DFT results

Task: estimate the r2SCAN+rVV10 with HSE06 band edges result for a Sb interstitial (Sbᵢ) in orthorhombic ordered Ga₀.₂Al₀.₈Sb in Imm2, no. 44.
Answer: emission linewidth at 300 K for electron capture by the 0 charge state 0.20 eV